We ran r2SCAN on InRh2Sc2 (P4/mbm, No. 127) and found that its ρ is 7.51 g/cm3, its E_compound − E_competing phases is 107 meV/atom, its atomisation energy per atom is 5.09 eV per atom and its DOS at the Fermi level is 0.70 per eV per atom.
When a 2D sheet of LiOH (lithium hydroxide) (P4/nmm, No. 129) (layer count 1) is calculated with LDA, the energy of cleavage is 0.34 J/m2.